Computed values

MnCu2SiSe2Te2 (No. 42)
functional: HISS
computed bandgap: 1.8 eV

tetragonal TiSrO3 (No. 140), F_{i} diffusion, 1+ charge state
functional: HSE
remark: r2SCAN's barrier changed by +0.56 eV from the smaller supercell to the larger, so it may not be converged in the cell's size; At the highest saddle the closed shell isn't the lowest electronic state
migration barrier in all three dimensions: 2.56 eV

BaGe2F6 (No. 15), electron carriers
functional: r²SCAN + spin-orbit coupling
maximum PF/τ at 300 K: 19 ×10¹⁰ W/(m K² s)
maximum PF/τ at 600 K: 27 ×10¹⁰ W/(m K² s)
maximum PF/τ at 900 K: 31 ×10¹⁰ W/(m K² s)

FeTa6Sb2 (No. 189)
functional: MACE-MPA-0 (machine-learned potential)
Voigt–Reuss–Hill shear modulus: 68.64 GPa
VRH Young's modulus: 185.8 GPa
c11: 294.6 GPa
c12: 184.2 GPa
c13: 169.2 GPa
c33: 275.4 GPa

Cs3RbI4 (Cmmm), on the lattice of Cs3RbBr4
functional: r²SCAN
direction-averaged optical dielectric constant: 2.961
directionally averaged long-wavelength refractive index: 1.721

InSbP4O14 (0 1 0) surface (No. 33), outermost layer O, subsurface O and PO, from the bulk band edges
functional: r²SCAN
surface electron affinity (EA): 6.1 eV

orthorhombic MnKF3 (No. 62)
functional: r²SCAN+U and HSE06
static relative permittivity: 9
experiment: MnKF3 (Pm-3m): static permittivity = 9.49 (infrared reflection)

Al4NiEr (No. 63)
functional: r²SCAN
interband imaginary permittivity ε″ at 0.5 eV: 58
interband imaginary permittivity ε″ at 0.75 eV: 43
interband imaginary permittivity ε″ at 1 eV: 33
interband imaginary permittivity ε″ at 1.25 eV: 32
interband imaginary permittivity ε″ at 1.5 eV: 32
interband imaginary permittivity ε″ at 2 eV: 24

Tl2USe2S2 (Immm)
functional: r²SCAN+rVV10
avg. Bader vol. (Tl): 28.9 Å3
avg. Bader vol. (U): 18.1 Å3
avg. Bader vol. (Se): 32.4 Å3
avg. Bader vol. (S): 26.5 Å3

a-Ta28.57O71.43 (at.%), B incorporated on the Ta site
functional: HSE
remark: this method missed its lab check; a learned potential made the glass; only 3 of 6 sites gave a value
standard deviation over sites of the vertical charge transition level above the VBM, charge -1 to -2: 0.57 eV

Pt2RuZr (No. 123)
functional: r²SCAN
EFG asymmetry parameter η at the Ru site: 0.00

Sr2GeTe2S2 (No. 11), p-type carriers
functional: r²SCAN + spin-orbit coupling
remark: The undoped crystal's own electrons and holes change the coefficient by 10 μV/K or more up to 10¹⁸ per cm³ at 600 K and up to 10¹⁹ at 900 K, and the second set's often at heavier doping and lower temperature too. Those values hang on the gap, and on giving electrons and holes the same relaxation time. r2SCAN usually makes a gap too narrow. HSE06 gives these bands a gap of 0.99 eV
maximum PF/τ at 300 K: 3.0 ×10¹⁰ W/(m K² s)
maximum PF/τ at 600 K: 8.1 ×10¹⁰ W/(m K² s)
maximum PF/τ at 900 K: 13 ×10¹⁰ W/(m K² s)

SrGa2S4 (Cccm), neutral S vacancy, site 8l at 0.23 0.91 0, S-rich
functional: r²SCAN
formation energy: 3.0 eV

MnPbF6 (No. 225)
functional: r²SCAN+U
net spin moment: 0.0 μB per atom

Zr2Hf2SSe7 (No. 156), (0001) in-plane biaxial strain of +3%, no out-of-plane cell relaxation
functional: rev-vdW-DF2
computed minimum direct band gap: 0.992 eV

Sn2AlInMn8Mo2Nb2 (No. 123)
functional: r²SCAN
bulk modulus K: 117 GPa

Mn2ZrSi2 (No. 139)
functional: r²SCAN
C_abs/V of a small sphere in water (400–700 nm): 16 μm²/μm³
C_abs/V of a small sphere in water (700–1350 nm): 5.8 μm²/μm³

CuAu-I ordered In0.5Ga0.5As (No. 115), In vacancy defect, chemically ordered alloy
functional: HSE
remark: v_In can rearrange into a lower defect; at or just beyond a band edge in HSE06
(2-/3-) thermodynamic transition level above the valence band edge: 0.65 eV
(2-/3-) thermodynamic transition level below the conduction band edge: -0.02 eV

VPd3Te4 (No. 160)
functional: r²SCAN+rVV10
reflectance (λ = 450 nm): 42 %
reflectance (λ = 550 nm): 41 %
reflectance (λ = 633 nm): 43 %
reflectance (λ = 650 nm): 43 %

LaOS (3 1 1) surface (No. 64), outermost layer O2S, subsurface La4S2
functional: r²SCAN
specific surface energy: 0.7 J/m²

crystalline Ru3Tc/ZrO2 stack, interfacial oxygen 7 nm⁻²
functional: r²SCAN
remark: a learned potential made the glass; this method failed its lab check
effective work function (EWF): 5.247 eV

BaSe (No. 160)
functional: HSE
computed bandgap: 2.9 eV
experiment: BaSe (NaCl structure, Fm-3m): band gap = 3.42 eV (2 K, indirect, X-Gamma)

NASICON-type CsHf2P3O12
functional: r²SCAN
convex hull distance ΔE_hull: 0.0 meV/atom
cohesive energy: 6.20 eV/atom
density ρ: 4.86 g/cm3
formation energy per atom including spin-orbit coupling: -2.996 eV/atom
experiment: density = 4.87 g/cm³ (single crystal, directly measured density)

C4H5N3O2 (No. 1), P = 3 GPa
functional: RS-DDH
computed minimum direct band gap: 4.236 eV

GaRu3Y2 (No. 194)
functional: r²SCAN
real part of the relative permittivity at 633 nm: -1.3
imaginary part of the dielectric constant at a wavelength of 633 nm: 24

AuCo5S8 (No. 216)
functional: r²SCAN
bulk modulus K: 116 GPa

BaSrBiInS5 (Cmc21)
functional: AM05
electron effective mass m*: 0.29 m_0

Zn2NiSr2 (No. 12)
functional: r²SCAN
reflectance (λ = 450 nm): 61 %
reflectance (λ = 550 nm): 60 %
reflectance (λ = 633 nm): 60 %
reflectance (λ = 650 nm): 60 %

NpSrLi2Br8 (No. 2)
functional: r²SCAN+U
convex hull distance ΔE_hull: 39 meV/atom
density ρ: 4.01 g/cm3

MoZr2N (No. 71)
functional: GGA-PBEsol
remark: without LO-TO splitting
highest-frequency Γ mode without LO–TO splitting: 723 cm⁻¹

ZrRu4Si3 (P4/mmm)
functional: r²SCAN+rVV10
computed bandgap: 0.0 eV

AlSc3Si2 (No. 71)
functional: r²SCAN
bulk modulus K: 97 GPa